Computed values

ordered Sr2.5Ca0.5MgAg2 (I4/mmm) / rMS-RPBEl (remark: doubtful: it includes the strain energy of another functional's geometry) / ΔEf -0.13 eV per atom
GeSb2Te4(0001) on a PbS(111) substrate / r2SCAN+rVV10 / work of interfacial separation 0.323 J/m2 / shortest nearest-neighbor distance across the interface 3.50 Å